the (110) Nb5Sb4 surface in I4/m, no. 87 was studied in DFT-PBEsol, where its surface energy equals 0.86 J/m2.

Within DFT-r2SCAN, the (10-2) NaCa2OsO6 surface in P2_1/c, no. 14 is found to have a surface energy of 0.78 J/m2.

the (01-12) Ni3RhGa4 surface in R3, no. 146 (without spin polarization) was studied in DFT-PBEsol, where its surface energy equals 1.74 J/m2.

Within DFT-r2SCAN, the (110) surface of PbGeO4 in I41/a is found to have a surface energy of 0.94 J/m2.

the (110) BaLa8Ir4 surface in C2/m, no. 12 (thickness t = 4.1 Å) was studied in vdW-DF2 (remark: doubtful: it includes the strain energy of another functional's geometry), where its surface energy equals 0.95 J/m2.

The (001) surface of TiSe2S in P21/m was studied in r²SCAN+rVV10, where its surface energy equals 0.19 J/m2.

Within DFT-r2SCAN, the (100) manganese silicon nitride surface in Pna2_1, no. 33 (N-terminated, with MnSi beneath) is found to have a surface energy of 1.96 J/m2.

the (111) TiW3 surface in Fm-3m, no. 225 (terminated by half a plane of Ti, with W beneath) was studied in DFT-r2SCAN, where its surface energy equals 3.32 J/m2.

The (01-11) surface of Cu37Ga9Si6 in P3 was studied in DFT-r2SCAN, where its surface energy equals 1.32 J/m2.

Within DFT-r2SCAN, the (100) CuNbO3F surface in P-1, no. 2 (F-terminated, with CuNbO2 beneath) is found to have a surface energy of 0.67 J/m2.

the (001) ZnIn2GeN4 surface in I-42m, no. 121 was studied in r²SCAN+rVV10 (remark: may be polar), where its surface energy equals 2.47 J/m2.

Within DFT-r2SCAN, the (11-20) Ta2Be17 surface in R-3m, no. 166 is found to have a surface energy of 2.72 J/m2.

the (210) Al2CS surface in Pna2_1, no. 33 was studied in DFT-r2SCAN, where its surface energy equals 1.49 J/m2.

Within r²SCAN+rVV10, the (10-11) Ba2CaTe3 surface in P-3m1, no. 164 (terminated by half a plane of Te, with Ba, Te and Ca beneath) is found to have a surface energy of 0.59 J/m2.

Within DFT-r2SCAN, the (0001) Ba3Si4C6 surface in P6/mmm, no. 191 is found to have a surface energy of 0.41 J/m2.

The (101) surface of Ir4CuAl5 in P4/mmm (8.8 Å film) was studied in r²SCAN+D3(BJ), where its surface energy equals 3.33 J/m2.

the (100) BaPtNiAl5 surface in Imm2, no. 44 (thickness t = 6.2 Å) was studied in DFT-HSE06 (remark: doubtful: it includes the strain energy of another functional's geometry), where its surface energy equals 1.26 J/m2.

Within DFT-r2SCAN, the (110) Ru2FeSn surface in Fm-3m, no. 225 is found to have a surface energy of 2.02 J/m2.

Within DFT-r2SCAN, the (103) CaCo2Ge2 surface in I4/mmm, no. 139 (Co-terminated, with Ge beneath) is found to have a surface energy of 1.16 J/m2.

Within r²SCAN+rVV10, the (110) surface of Sc2Ni6Si in C2/m (8.6 Å film) is found to have a surface energy of 2.50 J/m2.

The (10-1) surface of In3AsTe3 in Cm was studied in r²SCAN+rVV10 (remark: perhaps lowered by a distortion), where its surface energy equals 0.51 J/m2.

the (110) Pd7Al3 surface in C2/m, no. 12 (thickness t = 7.7 Å) was studied in DFT-PBEsol, where its surface energy equals 1.90 J/m2.

Within r²SCAN+rVV10, the (130) SrPdIn2 surface in Cmcm, no. 63 is found to have a surface energy of 0.91 J/m2.

the (10-10) Nb10Si7 surface in P-31m, no. 162 (terminated by 2 Si, with 2 Nb beneath) was studied in DFT-r2SCAN, where its surface energy equals 2.27 J/m2.

the (10-14) LuZrN2 surface in R-3m, no. 166 was studied in DFT-r2SCAN, where its surface energy equals 1.46 J/m2.

The (110) surface of FeO(NO3) in Pna21 was studied in r²SCAN+U+rVV10 (remark: perhaps lowered by a distortion), where its surface energy equals 0.20 J/m2.

the (114) MnCoGe4 surface in I4/m, no. 87 was studied in DFT-r2SCAN, where its surface energy equals 0.83 J/m2.

The (001) surface of Mg2La8In in C2/m (15.2 Å film) was studied in rMS-RPBEl (remark: doubtful: it includes the strain energy of another functional's geometry), where its surface energy equals 0.86 J/m2.

Within DFT-r2SCAN, the (101) NiCu4 surface in I4/mmm, no. 139 (thickness t = 7.4 Å) is found to have a surface energy of 2.03 J/m2.

the (311) MnCoB surface in Pmma, no. 51 was studied in DFT-r2SCAN, where its surface energy equals 2.68 J/m2.

Within DFT-r2SCAN, the (11-20) surface of ZnScAlO4 in R3m is found to have a surface energy of 1.33 J/m2.

The (111) surface of Mg2RuH6 in Fm-3m (15.2 Å film) was studied in DFT-HSE06, where its surface energy equals 0.49 J/m2.